First-principles data

Formula	Symmetry	System	Theory	Result
SrCaCl₄	P4/mmm	superlattice with 1/1 periodicity	PBEsol	crystal density 2.887 g/cm^3; mean nearest-neighbour distance 2.909 Å; a 4.779 Å; length of lattice vector c 6.787 Å; average distance d_avg from Sr to the 8 nearest atoms 2.964 Å; average distance d_avg from Ca to the 8 nearest atoms 2.898 Å
BaCa3Ir	P63/mmc	-	r2SCAN	main component Vzz of the EFG tensor at Ca -2.56 ×10²¹ V/m²; absolute value of eQV_zz/h at the calcium nucleus 2.52 MHz; highest-frequency Ca NQR line 0.528 MHz